Calculated properties

According to mBJ, Na₂BiFeO₄ in P2/m has a magnetic moment of 0.00 μB per formula unit. According to DFT-r2SCAN, ZnGaTiN₃ in R3m has a magnetic moment of 0.00 μB per formula unit. According to r2SCAN+rVV10, Zr₃N₂ in R3̄c has a magnetic moment of 0.00 μB per formula unit. According to MN15-L, WTi₂O₆ in C2 (remark: another spin order may be lower) has a magnetic moment of 2.00 μB per formula unit. According to DFT-r2SCAN, CsSc₄Ir₂Sn₂ in P4/mmm has a magnetic moment of 0.00 μB per formula unit. At the DFT-r2SCAN level, BaMn₃Se₄ in P3₁21 (remark: the magnetic order is undecided) shows a magnetic moment of 1.67 μB per formula unit. According to DFT-PBEsol, MnSn₂F₆ in P2₁/c has a magnetic moment of 0.00 μB per formula unit. According to AM05, manganese tungsten oxide in P2/c (remark: in its own antiferromagnetic order) has a magnetic moment of 0.00 μB per formula unit.